Calculated properties

* rhombohedral NiCu intermetallic (R-3m): DFT (r2SCAN) volume per atom 10.9 Å^3/atom